{"formula": "zinc-blende AlAs", "sg": "F4̄3m", "xc": "LAK", "conventional cell volume [Å³]": 188.3, "number of formula units Z": 4}
{"formula": "KHoO2", "sg": "R-3m", "xc": "r²SCANh", "volume of the conventional unit cell (hexagonal axes) [Å³]": 188.2, "number of atoms in the cell": 12, "volume per atom [Å³]": 15.68}
{"formula": "Mg₂Y₃In", "sg": "P3̄m1", "xc": "DFT-LDA", "cell volume [Å³]": 150.2, "number of atoms in the cell": 6, "volume per atom [Å³]": 25.04}
{"formula": "Pb₅S₂Se₂Te", "sg": "C2/m", "xc": "PET-OMat-S (machine-learned potential)", "cell volume [Å³]": 599.2, "number of formula units Z": 2}
{"formula": "MnFe₂Co", "sg": "P6̄m2", "xc": "PET-OMat-S (machine-learned potential)", "unit-cell volume [Å³]": 41.01, "number of formula units Z": 1}
{"formula": "Y₃Au₃Sb₄", "sg": "I4̄3d", "xc": "r²SCAN0", "volume of the unit cell (Z = 4) [Å³]": 960.0}
{"formula": "Y₂TaN₃O", "sg": "Immm", "xc": "DFT (PBEsol)", "unit cell volume [Å³]": 187.3, "number of atoms in the cell": 14}
{"formula": "LaCoTeO₆", "sg": "P312", "xc": "r²SCAN+U", "volume of the unit cell [Å³]": 116.5, "number of atoms in the cell": 9}
{"formula": "Pd2Bi2Sb", "sg": "R3m", "xc": "r2SCAN meta-GGA", "cell volume (hexagonal axes) [Å³]": 372.8, "number of formula units Z": 3}
{"formula": "In₄P₃As", "sg": "Pm", "xc": "PET-MAD-S 1.6+D3(BJ) (machine-learned potential)", "cell volume [Å³]": 207.9, "number of formula units Z": 1}
{"formula": "Ti₂Ag", "sg": "I4/mmm", "xc": "revPBE+D3", "volume of the unit cell [Å³]": 96.60, "number of atoms in the cell": 6, "volume per atom [Å³]": 16.10}
{"formula": "Mo₃As₂P", "sg": "R32", "xc": "DFT-LDA", "cell volume V (hexagonal axes, 18 atoms) [Å³]": 269.9, "volume per atom [Å³]": 15.00}
{"formula": "Ag₂ZrTeO₆", "sg": "Fm3̄m", "xc": "r2SCAN meta-GGA", "unit cell volume (40 atoms) [Å³]": 504.4}
{"formula": "C14 HfFe₂", "sg": "P6₃/mmc", "xc": "DFT (PBEsol)", "cell volume (Z = 4) [Å³]": 161.5}
{"formula": "AgCo₃CrS₅", "sg": "R3m", "xc": "r2SCAN meta-GGA", "volume of the conventional unit cell (hexagonal axes, 30 atoms) [Å³]": 543.9}
{"formula": "Ga₂PN", "sg": "P4̄m2", "xc": "DFT (PBEsol)", "unit cell volume [Å³]": 61.53, "number of formula units Z": 1, "volume per atom [Å³]": 15.38}
{"formula": "In₃BN₂P₂", "sg": "P4̄m2", "xc": "PET-OMAD-S (machine-learned potential)", "unit-cell volume [Å³]": 132.3, "number of formula units Z": 1, "volume per atom [Å³]": 16.54}
{"formula": "NbSn₂S₅Se", "sg": "P3m1", "xc": "rev-vdW-DF2", "cell volume V (Z = 1) [Å³]": 198.6}
{"formula": "Sc₂HfIr", "sg": "Cmcm", "xc": "r2SCAN meta-GGA", "unit cell volume (16 atoms) [Å³]": 335.4}
{"formula": "NiAl₂", "sg": "C2/m", "xc": "PET-OMat-S (machine-learned potential)", "cell volume (Z = 4) [Å³]": 161.5}
{"formula": "La₂Nb₂C₃", "sg": "C2/m", "xc": "DFT (PBEsol)", "volume of the conventional unit cell (Z = 2) [Å³]": 238.8}
{"formula": "MgZnO₂", "sg": "P4/mmm", "xc": "PBEsol+D3(BJ)", "unit-cell volume [Å³]": 37.50, "number of atoms in the cell": 4}
{"formula": "La₂CuAl₆Si₄", "sg": "R3̄m", "xc": "r2SCAN meta-GGA", "unit-cell volume (hexagonal axes, 39 atoms) [Å³]": 792.5}
{"formula": "Ag2Co3(P2O7)2", "sg": "P-1", "xc": "r²SCAN+U", "unit-cell volume [Å³]": 526.2, "number of atoms in the cell": 46}
{"formula": "SnCd₃Te₄", "sg": "I4̄2m", "xc": "DFT (PBEsol)", "conventional cell volume (16 atoms) [Å³]": 588.9, "volume per atom [Å³]": 36.81}
{"formula": "orthoferrite SmFeO3", "sg": "Pnma", "xc": "PBE0", "volume of the conventional unit cell [Å³]": 232.2, "number of formula units Z": 4}
{"formula": "YNbN₂S", "sg": "P6̄m2", "xc": "MACE-MPA-0 (machine-learned potential)", "cell volume [Å³]": 152.3, "number of formula units Z": 2, "volume per atom [Å³]": 15.23}
{"formula": "Na₂Bi₂SO₃", "sg": "Imm2", "xc": "r2SCAN meta-GGA", "unit cell volume (Z = 2) [Å³]": 322.4}
{"formula": "Ag3Pt", "sg": "Pm-3m", "xc": "DFT (PBEsol)", "unit cell volume [Å³]": 64.36, "number of atoms in the cell": 4}
{"formula": "InAt", "sg": "Fm-3m", "xc": "DFT-LDA", "volume of the unit cell [Å³]": 317.5, "number of formula units Z": 4}
{"formula": "InGaSeTe", "sg": "R3m", "xc": "PBE+D3(BJ)", "volume of the unit cell (hexagonal axes) [Å³]": 353.6, "number of formula units Z": 3, "volume per atom [Å³]": 29.47}
{"formula": "LaCuGa₂Al₄", "sg": "P4/mmm", "xc": "r²SCAN+SOC", "volume of the unit cell [Å³]": 148.0, "number of formula units Z": 1}